First-principles data

Ni3Sn-type LaAl$_{3}$
functional: revTPSS
volume per atom: 21.8 Å^3/atom

Y2Si2O7 [Pcca]
functional: PBEsol
mass density: 4.28 g/cm³
energy relative to competing phases: 72 meV atom⁻¹
measured: Y2Si2O7 (phase not stated): density = 4.06 g/cm³

hexagonal Ba$_{3}$Sr$_{3}$Sb$_{2}$N$_{2}$ [P6$_{3}$/mmc, No. 194]
functional: HSE06
theoretical direct band gap: 1.34 eV
theoretical band gap with SOC: 1.25 eV
theoretical minimum direct band gap with spin-orbit coupling: 1.25 eV

rutile TiO$_{2}$, Ti monovacancy
functional: r2SCAN
remark: sensitive to the host's soft mode; the host may rearrange around v_Ti(0)
transition level ε(0/−4) measured from the VBM: 0.31 eV

hexagonal ZrNi$_{6}$Si$_{4}$ [P$\bar{6}$m2, No. 187]
functional: r2SCAN
imaginary part of the interband dielectric function at 0.5 eV: 49
imaginary part of the interband dielectric function at 0.75 eV: 38
imaginary part of the interband dielectric function at 1 eV: 23
imaginary part of the interband dielectric function at 1.25 eV: 22
imaginary part of the interband dielectric function at 1.5 eV: 22
imaginary part of the interband dielectric function at 2 eV: 18

orthorhombic CsHgZnF$_{6}$ [Imma, No. 74]
functional: r2SCAN
electronic DOS at the Fermi energy: 0.28 per eV per atom

C10H12CuN2O8S2 [P21/c]
functional: r2SCAN+rVV10
elastic tensor component C$_{44}$: 11.7 GPa
elastic tensor component C$_{55}$: 13.5 GPa
elastic tensor component C$_{66}$: 6.7 GPa
elastic tensor component C$_{15}$: -6.4 GPa
elastic tensor component C$_{25}$: -0.5 GPa
elastic tensor component C$_{35}$: -14.6 GPa

monoclinic ScAs$_{3}$O$_{9}$ [Cc, No. 9], T = 600 K
functional: r2SCAN
cubic anharmonicity of the forces at classical thermal amplitudes as a percentage of the harmonic term: 22
100 × τ$_{4ph}$⁻¹/τ$_{total}$⁻¹ for heat-carrying modes: 41
percentage of κ$_{lat}$ carried by phonon coherences: 57